Zr4C3 in P2/c, #13 / DFT (r2SCAN) / formation energy per atom: -0.93 eV atom⁻¹
Rh2Y in P63/mmc, #194 / DFT (r2SCAN) / rigidity modulus: 55 GPa / Young's modulus: 149 GPa
YSF (10-10) (P63/mmc) with a TmTl (100) (Pm-3m) overlayer / r²SCAN+rVV10 (remark: this method failed a lab check: work of separation) / interfacial work of separation: 1.49 J m-2
η-Ti3N2 in R-3m, #166 / DFT (r2SCAN) / Ti 3d projected DOS at the Fermi level (states/eV per Ti atom): 0.50 / N 2p projected DOS at the Fermi level (states/eV per N atom): 0.070
CsRhSe2O8 in P-3, #147 / hybrid DFT (HSE06) / computed smallest direct gap: 3.87 eV / bandgap calculated with spin–orbit coupling (SOC): 3.84 eV
Sn2Li5 in R-3m, #166 / DFT (r2SCAN) / Li root mean square displacement (1D RMSD) at 298 K: 0.154 angstrom / Sn root mean square displacement (1D RMSD) at 298 K: 0.114 angstrom
MgNiSnO4 in Imma / hybrid DFT (HSE06) / computed energy band gap: 3.16 eV
2H delafossite AlAuO2, at T = 300 K / DFT (r2SCAN) / 3rd-order/2nd-order force ratio in percent for thermal displacements with classical statistics: 15 / Γ_4ph as a percentage of Γ_total for heat-carrying phonons: 11 / wave-like tunneling share of κL in percent: 1